Task: estimate the r2SCAN+rVV10 result for GeF2 in Pnma.
Answer: unit-cell volume 211.7 Å³ and number of formula units Z 4

Task: estimate the HSE06 result for Ir4Tl4AlB in C2/m.
Answer: unit cell volume (Z = 2) 350.9 Å³

Q: What does HSE06 give for FeCuSi in Cmcm?
A: The unit cell volume (Z = 4) is 148.5 Å³.

Task: estimate the rVV10 result for Sn2ZnS3 in I4/mmm.
Answer: unit cell volume 285.3 Å³ and number of atoms in the cell 12